Simulation summary

compound  symmetry  case  theory  remark  result
CsVO3  Pbcm  -  BEEF-vdW  -  heat of formation -2.43 eV atom⁻¹
C30H26MnN4O4S2  P-1  -  r2SCAN+rVV10  -  shortest N–H bond length 1.03 Å; shortest H–C bond length 1.08 Å; shortest N–C bond length 1.18 Å; shortest C–O bond length 1.29 Å; shortest C–C bond length 1.37 Å; shortest C–S bond length 1.62 Å
LaNi2Ag3  P6/mmm  -  DFT-r2SCAN  -  calculated VBM–CBM gap 0.00 eV
Sr2(NO3)(OH)3  P-62m  Li(Sr)  r2SCAN with HSE06 band edges  further charges may be stable  photoluminescence linewidth at 300 K for recombination of a conduction-band electron with the defect in charge state 0 0.77 eV
YCu2Sn2  P4/nmm  -  DFT-r2SCAN  -  Im ε_inter at ħω = 0.5 eV 49; Im ε_inter at ħω = 0.75 eV 25; Im ε_inter at ħω = 1 eV 17; Im ε_inter at ħω = 1.25 eV 20; Im ε_inter at ħω = 1.5 eV 20; Im ε_inter at ħω = 2 eV 23
(100) LaPt3Ga4 surface  P4/mmm  outermost layer LaPtGa2, subsurface Pt2Ga2  DFT-r2SCAN  -  electron work function 3.78 eV
La2TeS2  Immm  -  r2SCAN+rVV10  -  heat of formation -2.24 eV atom⁻¹
Cs2PaF7  C2/c  -  r2SCAN shifted to the HSE06 gap  -  n(589 nm) at 9° from c 1.57; real part of the refractive index for E ∥ b at 589 nm 1.60; refractive index (589 nm, nearly ⊥ bc plane) 1.61
Ba2CaAl2As4  C2/m  V(Ca), in the growth environment that most promotes this defect  r2SCAN+rVV10 with HSE06 band edges  further charges may be stable  charge-state +2 formation energy (EF at the VB maximum) 1.83 eV; charge-state 0 formation energy (EF at the VB maximum) 2.13 eV; charge-state -2 formation energy (EF at the VB maximum) 3.13 eV
Heusler Cu2HfAl  -  -  r2SCAN+rVV10  -  r2SCAN+rVV10 work of adhesion to MgO(001) 1.55 J/m²
antifluorite K2O  -  -  DFT-r2SCAN  -  heat capacity per unit mass at constant volume and 298 K 0.747 J g⁻¹ K⁻¹
CaMgSi2O6  C2/c  V(Mg)  DD-RSH-CAM  -  (−1/−2) thermodynamic transition level above the valence band edge 4.22 eV; (−1/−2) thermodynamic transition level below the conduction band edge 4.82 eV